Computed values

Ti₅Bi₄ (space group I4/m)
functional: r2SCAN
plasma frequency: 1.99 eV
rms Fermi velocity: 2.62 ×10⁵ m/s
resistivity times mean free path: 38.6 ×10⁻¹⁶ Ω m²
lowest plasma frequency: 1.26 eV
highest plasma frequency: 2.95 eV
resistivity times mean free path along best axis: 20.4 ×10⁻¹⁶ Ω m²

Hg₃Cd₄Te₆I₂ (11-20) (space group P3m1)
functional: r2SCAN+rVV10
surface ionization energy: 5.51 eV

Cs₂AgBiCl₆ double perovskite, electron transport
functional: HSE06+SOC
Seebeck coefficient at 900 K (doping 1e+18 per cm³): -692 μV/K
Seebeck coefficient at 900 K (doping 1e+19 per cm³): -493 μV/K
Seebeck coefficient at 900 K (doping 1e+20 per cm³): -296 μV/K
Seebeck coefficient at 900 K (doping 1e+21 per cm³): -101 μV/K

Rb₂K₂ZnBi₂ (space group R-3m)
functional: optB88-vdW
mean electron mass: 0.17 m_e

ScHfIr2 (space group Immm)
functional: r2SCAN+SOC
calculated band gap: 0.00 eV

Na2O2 (space group P-62m), (10-10) surface, ending in Na over 2 O, Na and Na2O2, from the bulk band edges
functional: r2SCAN
surface electron affinity: 1.28 eV

KNa₂As (space group Immm)
functional: HSE06
calculated band gap: 1.25 eV

V2Fe (space group P-3m1), on the lattice of V2Ru
functional: PET-OMat-S (machine-learned potential)
lowest optical phonon at the zone centre (negative if imaginary): 189.9 cm⁻¹

RbBC₈ (space group P-62m)
functional: r2SCAN
calculated band gap: 0.48 eV

fluorite-type NiSi₂(111)/tetragonal AgAuF₄(112) junction
functional: r2SCAN+rVV10
remark: this method failed a lab check: work of separation
work of separation: 3.13 J/m²

GaBAs2 (space group P3m1), +1.2% biaxial strain in the (0001) plane
functional: SCAN
calculated band gap: 0.30 eV

TcPO5 (space group C2/c)
functional: HSE06
calculated least direct gap: 1.27 eV